DFT results

| Compound | Space group | Case | Theory | Result |
|---|---|---|---|---|
| magnesium iron hydride | #225 | temperature: 300 | r²SCAN | phonon thermal conductivity κ<sub>ph</sub> in the direction where it is highest, from the Boltzmann equation with r2SCAN at 300 K 7.46 W/(m·K); direction-averaged phonon thermal conductivity of the isotopically pure crystal at 300 K from the Boltzmann transport equation with r2SCAN 7.58 W/(m·K); r2SCAN BTE 4ph share of heat-carrying phonon scattering at T = 300 K 16.0 %; phonon mean free path at which the normalized cumulative κ<sub>L</sub> reaches 0.5 (BTE with r2SCAN, T = 300 K) 12.0 nm; r2SCAN-BTE κ<sub>l</sub> ∥ a at 300 K 7.46 W/(m·K); κ<sub>lat</sub>,b (300 K, BTE, r2SCAN) 7.46 W/(m·K) |
| Ge<sub>3</sub>SiTe<sub>4</sub> | #160 | - | r2SCAN+rVV10 | phonon thermal conductivity κ<sub>ph</sub> in the direction where it is highest, from the Boltzmann equation with r2SCAN at 300 K 4.00 W/(m·K) |
| Al<sub>3</sub>GaAs<sub>4</sub> | #121 | - | r²SCAN | phonon thermal conductivity κ<sub>ph</sub> in the direction where it is highest, from the Boltzmann equation with r2SCAN at 300 K 47.85 W/(m·K) |
| ZnHgCa<sub>2</sub>S<sub>4</sub> | #121 | - | r²SCAN | phonon thermal conductivity κ<sub>ph</sub> in the direction where it is highest, from the Boltzmann equation with r2SCAN at 300 K 2.01 W/(m·K) |